{"compound": "SrCaCoF7", "space_group": "Pnma", "method": "r2SCAN+U", "average Bader volume per Sr atom [Å3]": 16.8, "average Bader volume per Ca atom [Å3]": 11.7, "average Bader volume per Co atom [Å3]": 7.2, "average Bader volume per F atom [Å3]": 15.2}
{"compound": "ScPt2Sn", "space_group": "Cmcm", "method": "DFT (r2SCAN)", "average Bader volume per Sc atom [Å3]": 10.3, "average Bader volume per Pt atom [Å3]": 22.9, "average Bader volume per Sn atom [Å3]": 18.2}
{"compound": "TlCoPaS3", "space_group": "Cmcm", "method": "DFT (r2SCAN)", "average Bader volume per Tl atom [Å3]": 29.6, "average Bader volume per Co atom [Å3]": 12.9, "average Bader volume per Pa atom [Å3]": 19.0, "average Bader volume per S atom [Å3]": 26.3}
{"compound": "Sc5W2C7", "space_group": "Cmmm", "method": "DFT (r2SCAN)", "average Bader volume per Sc atom [Å3]": 10.1, "average Bader volume per W atom [Å3]": 16.8, "average Bader volume per C atom [Å3]": 13.1}
{"compound": "SrMg5Zn3", "space_group": "Cmcm", "method": "DFT (r2SCAN)", "average Bader volume per Sr atom [Å3]": 23.7, "average Bader volume per Mg atom [Å3]": 9.5, "average Bader volume per Zn atom [Å3]": 46.3}
{"compound": "CsLiReBr6", "space_group": "P-31c", "method": "r2SCAN+rVV10", "average Bader volume per Cs atom [Å3]": 39.3, "average Bader volume per Li atom [Å3]": 3.7, "average Bader volume per Re atom [Å3]": 15.0, "average Bader volume per Br atom [Å3]": 37.2}
{"compound": "BaPtS3", "space_group": "P63/mmc", "method": "DFT (r2SCAN)", "average Bader volume per Ba atom [Å3]": 27.6, "average Bader volume per Pt atom [Å3]": 15.5, "average Bader volume per S atom [Å3]": 25.3}
{"compound": "BaAg4", "space_group": "Fmmm", "method": "DFT (r2SCAN)", "average Bader volume per Ba atom [Å3]": 28.1, "average Bader volume per Ag atom [Å3]": 24.2}
{"compound": "Ti6Pd7Al16", "space_group": "Fm-3m", "method": "DFT (r2SCAN)", "average Bader volume per Ti atom [Å3]": 13.1, "average Bader volume per Pd atom [Å3]": 31.5, "average Bader volume per Al atom [Å3]": 9.4}
{"compound": "SrPdZnGa2", "space_group": "I-4m2", "method": "DFT (r2SCAN)", "average Bader volume per Sr atom [Å3]": 18.9, "average Bader volume per Pd atom [Å3]": 23.2, "average Bader volume per Zn atom [Å3]": 18.1, "average Bader volume per Ga atom [Å3]": 20.4}
{"compound": "RbBeCrS3", "space_group": "Cmcm", "method": "DFT (r2SCAN)", "average Bader volume per Rb atom [Å3]": 26.3, "average Bader volume per Be atom [Å3]": 2.0, "average Bader volume per Cr atom [Å3]": 9.7, "average Bader volume per S atom [Å3]": 28.4}
{"compound": "Mn2TaGa", "space_group": "Fm-3m", "method": "DFT (r2SCAN)", "average Bader volume per Mn atom [Å3]": 13.0, "average Bader volume per Ta atom [Å3]": 16.8, "average Bader volume per Ga atom [Å3]": 15.5}
{"compound": "SrRhGa4Ge2", "space_group": "P4/mmm", "method": "DFT (r2SCAN)", "average Bader volume per Sr atom [Å3]": 18.8, "average Bader volume per Rh atom [Å3]": 20.7, "average Bader volume per Ga atom [Å3]": 16.6, "average Bader volume per Ge atom [Å3]": 24.2}
{"compound": "K3Sb4O10(BO3)", "space_group": "P-1", "method": "DFT (r2SCAN)", "average Bader volume per K atom [Å3]": 20.4, "average Bader volume per Sb atom [Å3]": 9.0, "average Bader volume per B atom [Å3]": 1.5, "average Bader volume per O atom [Å3]": 15.2}
{"compound": "Sc3SnCN", "space_group": "P-3m1", "method": "DFT (r2SCAN)", "average Bader volume per Sc atom [Å3]": 10.3, "average Bader volume per Sn atom [Å3]": 31.9, "average Bader volume per C atom [Å3]": 17.2, "average Bader volume per N atom [Å3]": 15.2}
{"compound": "TlZnI3", "space_group": "P1", "method": "r2SCAN+rVV10", "average Bader volume per Tl atom [Å3]": 34.9, "average Bader volume per Zn atom [Å3]": 15.2, "average Bader volume per I atom [Å3]": 47.4}
{"compound": "CaCuAg2Al2", "space_group": "Cmmm", "method": "DFT (r2SCAN)", "average Bader volume per Ca atom [Å3]": 14.6, "average Bader volume per Cu atom [Å3]": 20.4, "average Bader volume per Ag atom [Å3]": 25.2, "average Bader volume per Al atom [Å3]": 12.6}
{"compound": "Pd3Cd2In", "space_group": "Cmmm", "method": "DFT (r2SCAN)", "average Bader volume per Pd atom [Å3]": 18.2, "average Bader volume per Cd atom [Å3]": 16.0, "average Bader volume per In atom [Å3]": 15.9}
{"compound": "CaPd4AlSn2", "space_group": "R-3m", "method": "DFT (r2SCAN)", "average Bader volume per Ca atom [Å3]": 14.0, "average Bader volume per Pd atom [Å3]": 21.7, "average Bader volume per Al atom [Å3]": 6.9, "average Bader volume per Sn atom [Å3]": 21.1}
{"compound": "Tl3La2YSe6", "space_group": "C2/m", "method": "r2SCAN+rVV10", "average Bader volume per Tl atom [Å3]": 31.6, "average Bader volume per La atom [Å3]": 22.1, "average Bader volume per Y atom [Å3]": 15.6, "average Bader volume per Se atom [Å3]": 35.5}
{"compound": "WNi5Zn4", "space_group": "P4/mmm", "method": "DFT (r2SCAN)", "average Bader volume per W atom [Å3]": 14.3, "average Bader volume per Ni atom [Å3]": 11.9, "average Bader volume per Zn atom [Å3]": 11.2}
{"compound": "Sc4Co2PtZn", "space_group": "R-3m", "method": "DFT (r2SCAN)", "average Bader volume per Sc atom [Å3]": 10.9, "average Bader volume per Co atom [Å3]": 20.8, "average Bader volume per Pt atom [Å3]": 28.1, "average Bader volume per Zn atom [Å3]": 21.9}
{"compound": "Mg4ZnIn5", "space_group": "P4/mmm", "method": "DFT (r2SCAN)", "average Bader volume per Mg atom [Å3]": 8.3, "average Bader volume per Zn atom [Å3]": 18.3, "average Bader volume per In atom [Å3]": 34.1}
{"compound": "Ca2MnAu4Ga3", "space_group": "P-4m2", "method": "DFT (r2SCAN)", "average Bader volume per Ca atom [Å3]": 14.5, "average Bader volume per Mn atom [Å3]": 14.8, "average Bader volume per Au atom [Å3]": 27.4, "average Bader volume per Ga atom [Å3]": 16.9}